Simulation summary

FeSbO4 (Cmmm) by r2SCAN meta-GGA → mean spins with what they induce (Fe) 4.91 μB
NiV2O10Se2 (P-1) by r2SCAN+U → mean spins with what they induce (Ni) 2 μB
CsAg2CeF8 (I422) by r2SCAN meta-GGA → mean spins with what they induce (Ag) 0.50 μB
AgCa2F6 (P4_2/mnm) by r2SCAN meta-GGA → mean spins with what they induce (Ag) 1 μB
RuK2Rb2O4 (C2/m) by r2SCAN meta-GGA → mean spins with what they induce (Ru) 2 μB
La4GeBi2 (I-42d) by r2SCAN meta-GGA → mean spins with what they induce (La) 0.43 μB
AuV3N (Pm-3m) by r2SCAN meta-GGA → mean spins with what they induce (V) 1.46 μB
Sn3MnLi2O8 (R-3m) by r2SCAN+U → mean spins with what they induce (Mn) 5 μB
CrMnLaCaO6 (Pc) by r2SCAN meta-GGA → mean spins with what they induce (Mn) 2.87 μB, mean spins with what they induce (Cr) 2.88 μB
CuCaSrO3 (C2/m) by r2SCAN meta-GGA → mean spins with what they induce (Cu) 0.58 μB
RhGaCuO4 (P4_122) by r2SCAN+U (remark: Some of its fitted couplings may be false, so none of these values can be relied on) → mean spins with what they induce (Cu) 1 μB
Mn3NaCs4Br12 (Im-3m) by r2SCAN meta-GGA → mean spins with what they induce (Mn) 4.65 μB